Computed values

C18H15ClN2O2 (space group P-1) | r²SCAN+rVV10 | nearest neighbours (H–N) 1.02 Å | nearest neighbours (C–H) 1.08 Å | nearest neighbours (C–O) 1.22 Å | nearest neighbours (C–N) 1.34 Å | nearest neighbours (C–C) 1.38 Å | nearest neighbours (C–Cl) 1.73 Å
CaV3O6 (space group P42/nmc) | r²SCAN+U | nearest neighbours (V–O) 1.87 Å | nearest neighbours (Ca–O) 2.32 Å
Ti3TaIn2C2 (space group P3m1) | r2SCAN | nearest neighbours (Ti–C) 2.12 Å | nearest neighbours (Ta–C) 2.19 Å | nearest neighbours (Ti–In) 3.00 Å
Y4C2Se (space group R-3m) | r²SCAN+rVV10 | nearest neighbours (Y–C) 2.48 Å | nearest neighbours (Y–Se) 2.88 Å
Hf3Ni5 (space group Cmcm) | r2SCAN | nearest neighbours (Ni–Ni) 2.37 Å | nearest neighbours (Hf–Ni) 2.51 Å
BaSr(CO3)2 (space group C2/c) | r2SCAN | nearest neighbours (C–O) 1.28 Å | nearest neighbours (Sr–O) 2.50 Å | nearest neighbours (Ba–O) 2.76 Å
TlPb2OsO6 (space group P21/c) | r2SCAN | nearest neighbours (Os–O) 1.87 Å | nearest neighbours (Pb–O) 2.39 Å | nearest neighbours (Tl–O) 2.67 Å
Rb2SnI3Br (space group Immm) | r²SCAN+rVV10 | nearest neighbours (Sn–Br) 2.86 Å | nearest neighbours (Sn–I) 3.03 Å | nearest neighbours (Rb–I) 3.59 Å
HfPt5Sb (space group P4/mmm) | r2SCAN | nearest neighbours (Pt–Sb) 2.72 Å | nearest neighbours (Hf–Pt) 2.82 Å | nearest neighbours (Pt–Pt) 2.82 Å
C15H9F5N2O2SSe (space group P-1) | r²SCAN+rVV10 | nearest neighbours (C–H) 1.08 Å | nearest neighbours (O–N) 1.23 Å | nearest neighbours (C–N) 1.30 Å | nearest neighbours (C–C) 1.37 Å | nearest neighbours (S–F) 1.60 Å | nearest neighbours (C–Se) 1.84 Å
NiCoMnF6 (space group P42nm) | r²SCAN+U | nearest neighbours (Ni–F) 2.00 Å | nearest neighbours (Co–F) 2.03 Å | nearest neighbours (Mn–F) 2.09 Å
marcasite FeTe2 (space group Pnnm) | r2SCAN | nearest neighbours (Fe–Te) 2.55 Å
Tl3PmSe3 (space group P21/m) | r²SCAN+rVV10 | nearest neighbours (Pm–Se) 2.90 Å | nearest neighbours (Tl–Se) 3.01 Å
Ba2La2MgTi3O12 (space group P-3) | r2SCAN | nearest neighbours (Ti–O) 1.91 Å | nearest neighbours (Mg–O) 2.06 Å | nearest neighbours (La–O) 2.41 Å | nearest neighbours (Ba–O) 2.72 Å
CaLaGa4 (space group Immm) | r2SCAN | nearest neighbours (Ga–Ga) 2.46 Å | nearest neighbours (Ca–Ga) 3.26 Å | nearest neighbours (La–Ga) 3.29 Å
LaHfNi4Al2 (space group P-6m2) | r2SCAN | nearest neighbours (Ni–Al) 2.45 Å | nearest neighbours (Hf–Ni) 2.53 Å | nearest neighbours (La–Ni) 3.02 Å
NaCuZrTe3 (space group Pnma) | r²SCAN+rVV10 | nearest neighbours (Cu–Te) 2.61 Å | nearest neighbours (Zr–Te) 2.81 Å | nearest neighbours (Na–Te) 3.18 Å
Na3Cr2SbS6 (space group C2/m) | r2SCAN | nearest neighbours (Cr–S) 2.46 Å | nearest neighbours (Sb–S) 2.70 Å | nearest neighbours (Na–S) 2.74 Å
Cs3Rb3MgF8 (space group R-3m) | r2SCAN | nearest neighbours (Mg–F) 2.06 Å | nearest neighbours (Rb–F) 2.74 Å | nearest neighbours (Cs–F) 2.90 Å
CoMnWO6 (space group P-31c) | r²SCAN+U | nearest neighbours (Mn–O) 1.90 Å | nearest neighbours (W–O) 1.92 Å | nearest neighbours (Co–O) 2.12 Å
CaIn2 (space group P63/mmc) | r2SCAN | nearest neighbours (In–In) 2.93 Å | nearest neighbours (Ca–In) 3.23 Å
FrBa2Cr2F11 (space group I4/mmm) | r²SCAN+U | nearest neighbours (Cr–F) 1.90 Å | nearest neighbours (Ba–F) 2.77 Å | nearest neighbours (Fr–F) 3.15 Å
TiTe (space group Pnma) | r2SCAN | nearest neighbours (Ti–Te) 2.76 Å
Ti2S3 (space group C2/c) | r2SCAN | nearest neighbours (Ti–S) 2.38 Å
Ca3NiSn3 (space group C2/m) | r2SCAN | nearest neighbours (Ni–Sn) 2.59 Å | nearest neighbours (Sn–Sn) 2.90 Å | nearest neighbours (Ca–Sn) 3.15 Å
AgCmSe2 (space group P-421m) | r²SCAN+rVV10 | nearest neighbours (Ag–Se) 2.73 Å | nearest neighbours (Cm–Se) 2.88 Å
TiNbMoPd (space group P4mm) | r2SCAN | nearest neighbours (Nb–Mo) 2.72 Å | nearest neighbours (Ti–Mo) 2.72 Å | nearest neighbours (Ti–Pd) 2.77 Å
SrLaCuTe3 (space group Pnma) | r²SCAN+rVV10 | nearest neighbours (Cu–Te) 2.62 Å | nearest neighbours (La–Te) 3.17 Å | nearest neighbours (Sr–Te) 3.36 Å
PtInGa (space group P-62m) | r2SCAN | nearest neighbours (Pt–Ga) 2.63 Å | nearest neighbours (Pt–In) 2.77 Å
HfTi12Sn3 (space group Pmmm) | r2SCAN | nearest neighbours (Ti–Ti) 2.55 Å | nearest neighbours (Ti–Sn) 2.91 Å | nearest neighbours (Hf–Ti) 2.92 Å
double perovskite Sr2DyNbO6 | r2SCAN | nearest neighbours (Nb–O) 2.00 Å | nearest neighbours (Dy–O) 2.24 Å | nearest neighbours (Sr–O) 2.51 Å
C3H10N2TeZn (space group Pbcm) | r²SCAN+rVV10 | nearest neighbours (N–H) 1.02 Å | nearest neighbours (H–C) 1.10 Å | nearest neighbours (N–Zn) 2.08 Å | nearest neighbours (Zn–Te) 2.58 Å